Simulation summary

Calculations on La3Ni4Ga2 (C2/m) with PBEsol yield a cell volume (Z = 2) of 340.0 Å³.
With WC, we obtain for trigonal indium gallium aluminum arsenide In2GaAlAs4 (P3m1, No. 156) a cell volume of 207.9 Å³ and a number of formula units Z of 1.
With rev-vdW-DF2, we obtain for tetragonal zirconium boride Zr3B2 (P4/mbm, No. 127) a cell volume of 149.6 Å³ and a number of formula units Z of 2.
Calculations on ScLuS3 (R-3c) with PBEsol yield a cell volume (hexagonal axes, Z = 6) of 682.2 Å³.